Q: What does r²SCAN give for Zn₂(HPO₃)₂·5H₂O (P1̄)?
A: The volume of the unit cell is 532.4 Å³, the number of formula units Z is 2 and the volume per atom is 9.860 Å³.

Q: What does LDA+U give for Sr2ZrHfO6 (Fm-3m)?
A: The unit cell volume (40 atoms) is 544.8 Å³ and the volume per atom is 13.62 Å³.

Q: What does optPBE-vdW give for MgAgGaSe3 (Cm)?
A: The unit cell volume is 317.7 Å³, the number of formula units Z is 2 and the volume per atom is 26.47 Å³.

Task: estimate the r2SCAN+U result for TlFeF₄ (P2₁/m).
Answer: volume of the conventional unit cell 192.7 Å³, number of formula units Z 2 and volume per atom 16.06 Å³

Task: estimate the GGA-PBE result for Tb₃Mn₃Sn₈ (Immm).
Answer: unit cell volume (28 atoms) 672.3 Å³

Task: estimate the GGA-PBE result for MgMnO3 (R-3) (remark: not the ground state).
Answer: unit cell volume (hexagonal axes, Z = 6) 297.5 Å³ and volume per atom 9.916 Å³

Q: What does Stillinger-Weber (force field) give for Zn₅HgSSe₅ (R3)?
A: The cell volume V (hexagonal axes) is 829.7 Å³ and the number of atoms in the cell is 36.

Q: What does r2SCAN+rVV10 give for TiOF₂·2H₂O (P2₁)?
A: The unit-cell volume (Z = 2) is 166.0 Å³ and the volume per atom is 8.300 Å³.

Q: What does PET-OMat-S (machine-learned potential) give for Sr₂MnO₄ (I4/mmm)?
A: The conventional cell volume (Z = 2) is 187.2 Å³.

Task: estimate the r2SCAN+rVV10 result for ThS₂I₂ (C2/m).
Answer: cell volume V (20 atoms) 739.8 Å³ and volume per atom 36.99 Å³

Q: What does HSE06 give for Hg₂SiS₄ (I4̄2m)?
A: The unit cell volume is 350.4 Å³ and the number of atoms in the cell is 14.

Task: estimate the GGA-PBEsol result for K₂S₃ (Cmc2₁).
Answer: conventional cell volume 522.0 Å³ and number of atoms in the cell 20

Q: What does r²SCAN give for Mg₂Pd₅CdPb₂ (R3m)?
A: The cell volume (hexagonal axes, Z = 3) is 528.0 Å³.

Q: What does r²SCAN give for cubic double perovskite Ba₂ZnWO₆?
A: The cell volume is 537.2 Å³ and the number of formula units Z is 4.

Q: What does HSE06+D3 give for ScHBrCl (Cmc2₁)?
A: The unit cell volume is 279.4 Å³, the number of formula units Z is 4 and the volume per atom is 17.46 Å³.

Task: estimate the GGA-PBEsol result for YHfPt₄Zn₂ (P6̄m2).
Answer: volume of the unit cell (8 atoms) 139.1 Å³

Task: estimate the HSE06 result for Ca₂La₂Mn₂O₉ (P321).
Answer: cell volume V 576.5 Å³, number of formula units Z 3 and volume per atom 12.81 Å³

Q: What does r2SCAN+U give for Li₃NiO₂F₂ (I4/mmm)?
A: The unit cell volume is 130.7 Å³, the number of atoms in the cell is 16 and the volume per atom is 8.170 Å³.

Q: What does GGA-PBEsol give for SrCaMg4 (P63mc)?
A: The unit cell volume is 348.0 Å³, the number of formula units Z is 2 and the volume per atom is 29.00 Å³.

Q: What does r2SCAN+D3(BJ) give for C₁₈H₁₀F₂N₂S₄ (P1̄)?
A: The conventional cell volume is 400.2 Å³, the number of atoms in the cell is 36 and the volume per atom is 11.12 Å³.

Q: What does SevenNet-0 (machine-learned potential) give for CdZnTe2 (Amm2)?
A: The cell volume (8 atoms) is 227.5 Å³ and the volume per atom is 28.44 Å³.

Task: estimate the r2SCAN+SOC result for CuSbS₂ (R3̄m).
Answer: unit cell volume (hexagonal axes, Z = 3) 226.7 Å³

Task: estimate the SevenNet-0 (machine-learned potential) result for Na3BS3 (C2/c).
Answer: cell volume (28 atoms) 592.9 Å³

Task: estimate the r²SCAN result for CsNa₂H₂F (Immm).
Answer: conventional cell volume 223.1 Å³ and number of atoms in the cell 12

Task: estimate the r2SCAN+U result for GeMoO2 (P2/c).
Answer: unit cell volume (Z = 2) 108.2 Å³

Task: estimate the LDA result for KH₃Se₂O₆ (Pbcn).
Answer: unit cell volume 561.6 Å³, number of formula units Z 4 and volume per atom 11.70 Å³

Task: estimate the HISS+SOC result for Be₂Si₂BiSb₃ (C2).
Answer: conventional cell volume (16 atoms) 395.0 Å³ and volume per atom 24.69 Å³

Q: What does SevenNet-0 (machine-learned potential) give for HfTaO₄ (P4/mmm)?
A: The unit-cell volume (6 atoms) is 64.26 Å³.

Q: What does r2SCAN+rVV10 give for BaPN2I (C2221)?
A: The cell volume V is 410.0 Å³ and the number of atoms in the cell is 20.

Q: What does r2SCAN+rVV10 give for Tl2Te3 (Cc)?
A: The unit cell volume (20 atoms) is 698.0 Å³.

Task: estimate the r²SCAN result for ErCu₄Be (P6̄m2).
Answer: cell volume 82.62 Å³ and number of atoms in the cell 6

Task: estimate the GGA-PBEsol result for Ti₃Co₂PtSi₃ (Cm).
Answer: cell volume V 260.2 Å³ and number of atoms in the cell 18